{"formula": "ZnCaSrSbAs", "sg": "Cmc21, No. 36", "xc": "r2SCAN+rVV10", "vibrational free energy at 50 K [meV/atom]": 24, "vibrational free energy at 100 K [meV/atom]": 19, "vibrational free energy at 200 K [meV/atom]": -5, "vibrational free energy at 298 K [meV/atom]": -40, "vibrational free energy at 600 K [meV/atom]": -190, "vibrational free energy at 1000 K [meV/atom]": -450}
{"formula": "tetragonal Pt2Si(100)/PbFCl-type NdSF(001) junction", "xc": "r2SCAN+rVV10", "shortest nearest-neighbor distance across the interface [Å]": 2.42, "interface dipole barrier [eV]": 0.53}